Crystal, Space group, Functional, CV at 50 K [J/(mol K)], CV at 100 K [J/(mol K)], CV at 200 K [J/(mol K)], CV at 298 K [J/(mol K)], CV at 600 K [J/(mol K)], CV at 1000 K [J/(mol K)]
Nb2TeS3, Pm, r2SCAN+rVV10, 30.0, 74.4, 120.0, 134.4, 145.8, 148.2
RhSi, P21/c, r2SCAN, 6.6, 21.4, 38.0, 43.8, 48.2, 49.2